crystal; symmetry; functional; result
Ca3GaSn3; C2/m, No. 12; r2SCAN; "C44 25.3 GPa; C55 24.3 GPa; C66 12.1 GPa; C15 0.2 GPa; C25 3.6 GPa; C35 -2.5 GPa"
Ba2Ir5B4; Fmmm, No. 69; r2SCAN; "C44 92.0 GPa; C55 90.3 GPa; C66 88.5 GPa"
Sr3Ru2O9; P-1, No. 2; r2SCAN; "C11 136 GPa; C12 37.6 GPa; C13 56.4 GPa; C22 48.2 GPa; C23 37.0 GPa; C33 133 GPa"
RhIrTe4; P2/m, No. 10; r2SCAN+rVV10; "C11 65.3 GPa; C12 35.3 GPa; C13 34.9 GPa; C22 127 GPa; C23 68.8 GPa; C33 128 GPa"
Y2MgPt2; P4/mbm, No. 127; r2SCAN; "C11 120 GPa; C12 80.6 GPa; C13 84.6 GPa; C33 134 GPa; C44 39.4 GPa; C66 42.7 GPa"
MgCuGa2; Cmcm, No. 63; r2SCAN; "C44 63.7 GPa; C55 55.9 GPa; C66 25.6 GPa"
BaSrAuN; Cmcm, No. 63; r2SCAN+rVV10; "C44 13.1 GPa; C55 25.5 GPa; C66 20.0 GPa"
Y2SbTe; P4/mmm, No. 123; r2SCAN+rVV10; "C11 118 GPa; C12 68.8 GPa; C13 16.7 GPa; C33 172 GPa; C44 24.9 GPa; C66 76.5 GPa"
Ga7BN8; Cm, No. 8; r2SCAN; "C11 438 GPa; C12 99.8 GPa; C13 103 GPa; C22 381 GPa; C23 135 GPa; C33 387 GPa"
C8H10ClN3O; P-1, No. 2; r2SCAN+rVV10; "C24 -0.9 GPa; C25 1.9 GPa; C26 3.0 GPa; C34 2.8 GPa; C35 -3.4 GPa; C36 -0.4 GPa"
LaPtO3; Pbcm; r2SCAN; "C11 150 GPa; C12 72.6 GPa; C13 96.0 GPa; C22 159 GPa; C23 88.0 GPa; C33 286 GPa"
KSb4F13; I-4, No. 82; r2SCAN; C16 3.7 GPa